Computed values

r2SCAN+U predicts that Mo8PdCo7Sr16O48 (P1) has a bulk modulus of 148 GPa.
r²SCAN gives Ti3Sc4O12 (P1) (remark: signs depend on the cell's orientation) a second-harmonic coefficient (d22) of 0.16 pm/V, a second-harmonic coefficient (d23) of -0.13 pm/V, a second-harmonic coefficient (d32) of -0.09 pm/V and a second-harmonic coefficient (d14) of -0.03 pm/V.